r²SCAN+rVV10 gives monoclinic Bi$_{2}$LaPd$_{2}$ in P2$_{1}$/m an average net Bader charge per La atom of 1.58 e, an average net Bader charge per Pd atom of -0.71 e and an average net Bader charge per Bi atom of -0.08 e.
r2SCAN meta-GGA predicts that triclinic PdS$_{10}$Ti$_{5}$ in P-1 has an average net Bader charge per Pd atom of 0.42 e, an average net Bader charge per Ti atom of 1.82 e and an average net Bader charge per S atom of -0.95 e.
r²SCAN+rVV10 gives tetragonal Ba$_{3}$S$_{5}$Sn in I4/mcm an average net Bader charge per Ba atom of 1.50 e, an average net Bader charge per Sn atom of 1.60 e and an average net Bader charge per S atom of -1.22 e.
r2SCAN meta-GGA gives orthorhombic In$_{5}$ZnZr$_{2}$ in Pbam an average net Bader charge per Zr atom of 1.16 e, an average net Bader charge per Zn atom of -0.31 e and an average net Bader charge per In atom of -0.40 e.
r2SCAN meta-GGA gives orthorhombic BiO$_{6}$P$_{2}$ in Cmcm an average net Bader charge per Bi atom of 1.55 e, an average net Bader charge per P atom of 3.88 e and an average net Bader charge per O atom of -1.55 e.
r2SCAN meta-GGA gives rhombohedral B$_{2}$CaPd$_{7}$Sr$_{2}$ in R-3m an average net Bader charge per Sr atom of 1.31 e, an average net Bader charge per Ca atom of 1.42 e, an average net Bader charge per Pd atom of -0.61 e and an average net Bader charge per B atom of 0.12 e.
r2SCAN meta-GGA gives La2InGa2 in P4/mbm an average net Bader charge per La atom of 1.31 e, an average net Bader charge per In atom of -0.63 e and an average net Bader charge per Ga atom of -0.99 e.
r2SCAN meta-GGA gives hexagonal CrCsH$_{3}$ in P6$_{3}$/mmc an average net Bader charge per Cs atom of 0.78 e, an average net Bader charge per Cr atom of 1.01 e and an average net Bader charge per H atom of -0.60 e.
r2SCAN meta-GGA predicts that La3AuAl3 in C2/m has an average net Bader charge per La atom of 1.26 e, an average net Bader charge per Au atom of -2.22 e and an average net Bader charge per Al atom of -0.52 e.
r²SCAN+U predicts that monoclinic FeO$_{8}$P$_{2}$Rb$_{3}$ in C2/m has an average net Bader charge per Rb atom of 0.87 e, an average net Bader charge per Fe atom of 2.08 e, an average net Bader charge per P atom of 3.86 e and an average net Bader charge per O atom of -1.55 e.
r²SCAN+U predicts that monoclinic F$_{4}$FrNbNiO$_{2}$ in C2 has an average net Bader charge per Fr atom of 0.95 e, an average net Bader charge per Ni atom of 1.50 e, an average net Bader charge per Nb atom of 2.93 e, an average net Bader charge per O atom of -1.15 e and an average net Bader charge per F atom of -0.77 e.
r2SCAN meta-GGA predicts that Pb2(IO3)(PO4) in P21/c has an average net Bader charge per Pb atom of 1.53 e, an average net Bader charge per P atom of 3.85 e, an average net Bader charge per I atom of 2.67 e and an average net Bader charge per O atom of -1.37 e.
r²SCAN+rVV10 gives triclinic C$_{13}$H$_{13}$NO$_{6}$ in P-1 an average net Bader charge per C atom of 0.33 e, an average net Bader charge per H atom of 0.08 e, an average net Bader charge per O atom of -0.96 e and an average net Bader charge per N atom of 0.36 e.
r²SCAN+rVV10 predicts that triclinic C$_{11}$H$_{10}$F$_{3}$IN$_{2}$O$_{3}$S in P-1 has an average net Bader charge per F atom of -0.68 e.
r2SCAN meta-GGA gives monoclinic Ca$_{3}$MgRh in C2/m an average net Bader charge per Ca atom of 1.18 e, an average net Bader charge per Mg atom of -0.47 e and an average net Bader charge per Rh atom of -3.05 e.
r²SCAN+U+rVV10 gives trigonal Br$_{9}$Cs$_{3}$Mn$_{2}$Tl in P-3m1 an average net Bader charge per Cs atom of 0.87 e, an average net Bader charge per Tl atom of 0.86 e, an average net Bader charge per Mn atom of 1.36 e and an average net Bader charge per Br atom of -0.69 e.
r²SCAN+rVV10 gives monoclinic SrHPO$_{3}$·H$_{2}$O in P2$_{1}$/c an average net Bader charge per Sr atom of 1.70 e, an average net Bader charge per H atom of 0.22 e, an average net Bader charge per P atom of 3.67 e and an average net Bader charge per O atom of -1.51 e.
r²SCAN+rVV10 gives monoclinic HfSe$_{3}$Tl$_{2}$ in P2$_{1}$/m an average net Bader charge per Tl atom of 0.55 e, an average net Bader charge per Hf atom of 2.08 e and an average net Bader charge per Se atom of -1.06 e.
r²SCAN+rVV10 gives C16H16BrNO4 in Cc an average net Bader charge per C atom of 0.29 e, an average net Bader charge per H atom of 0.09 e, an average net Bader charge per O atom of -1.18 e, an average net Bader charge per N atom of -1.33 e and an average net Bader charge per Br atom of -0.09 e.
r2SCAN meta-GGA gives orthorhombic MnFeP in Pnma an average net Bader charge per Mn atom of 0.85 e, an average net Bader charge per Fe atom of 0.09 e and an average net Bader charge per P atom of -0.94 e.
r2SCAN meta-GGA predicts that CsGa(SeO3)2 in C2/m has an average net Bader charge per Cs atom of 0.91 e, an average net Bader charge per Ga atom of 2.05 e, an average net Bader charge per Se atom of 2.04 e and an average net Bader charge per O atom of -1.17 e.
r2SCAN meta-GGA gives MgPd5P in P4/mmm an average net Bader charge per Mg atom of 1.62 e, an average net Bader charge per Pd atom of -0.34 e and an average net Bader charge per P atom of 0.08 e.
r2SCAN meta-GGA predicts that orthorhombic Pd$_{5}$Sb in Cmmm has an average net Bader charge per Pd atom of -0.14 e and an average net Bader charge per Sb atom of 0.72 e.
r2SCAN meta-GGA predicts that cubic K$_{2}$O$_{6}$PbU in Fm-3m has an average net Bader charge per K atom of 0.86 e, an average net Bader charge per Pb atom of 2.17 e, an average net Bader charge per U atom of 2.99 e and an average net Bader charge per O atom of -1.15 e.